1. CoSe (I4/m): LDA electronic density of states near the Fermi level (within about 0.2 eV) 0.834 states/eV per atom
2. MgBaOPo (P6$_{3}$mc): GGA-PBEsol softest optical mode frequency at q = 0 (negative if unstable) 38.12 1/cm, mean high-frequency relative permittivity 5.707, static refractive index n(0) averaged over directions 2.389
3. HgAgNaBr$_{4}$ (Imma): r2SCAN+rVV10 distance to the convex hull 31 meV per atom, cohesive energy E$_{c}$ 2.41 eV/atom, mass density 5.34 g/cc, ΔH$_{f}$ (incl. SOC) -0.836 eV/atom
4. MoPu$_{4}$O$_{10}$ (R-3m): r²SCAN first-neighbor distance r(Mo–O) 2.06 Å, first-neighbor distance r(Pu–O) 2.31 Å
5. RhAsP (P2$_{1}$): r²SCAN occupation n_3p per P atom 3.4, centroid of the occupied P 3p PDOS (E$_{VBM}$ = 0) -3.88 eV
6. Bi$_{2}$Ge$_{3}$O$_{9}$ (P6$_{3}$/m), substitutional Ga impurity at the Ge site (GaGe), 1/6 substitution: r2SCAN+D3(BJ) (remark: doubtful) cell spin magnetic moment 0.419 μB, maximum local spin moment 0.042 μB
7. IrMnTiZr (F-43m): r²SCAN volume-normalised absorption cross-section of a small spherical particle in water over 400–700 nm 7.7 μm²/μm³, volume-normalised absorption cross-section of a small spherical particle in water over 700–1350 nm 2.8 μm²/μm³
8. VSr$_{2}$O$_{4}$F (Pna2$_{1}$): r²SCAN mass density 4.12 g/cc, ΔE vs. competing phases 63 meV per atom, cohesive energy E$_{c}$ 5.86 eV/atom
9. Na$_{4}$OI$_{2}$ (I4/mmm), for T = 300 K: r²SCAN lattice thermal conductivity along the a axis 1.5 W/(m K), lattice thermal conductivity κ$_{l}$ in the b direction 1.5 W/(m K), lattice thermal conductivity κ$_{l}$ in the c direction 0.84 W/(m K)
10. Ca$_{2}$GeB$_{2}$O$_{7}$ (P-42$_{1}$m), free carriers (electrons): HSE06 with spin–orbit coupling peak relaxation-time-normalized power factor at room temperature 3.2 ×10¹⁰ W/(m K² s), peak relaxation-time-normalized power factor at 600 K 8.9 ×10¹⁰ W/(m K² s), peak relaxation-time-normalized power factor at 900 K 16 ×10¹⁰ W/(m K² s)
11. Sm2PdO4 (P2_1/c, No. 14): r²SCAN bulk modulus B$_{0}$ 152 GPa
12. CrSr$_{2}$O$_{4}$ (Pnma): r2SCAN+U shifted to the HSE06 gap index of refraction along a at a wavelength of 589 nm 2.01, refractive index n along [010] at λ = 589 nm 1.95, refractive index for 589 nm light polarised parallel to the c-axis 1.90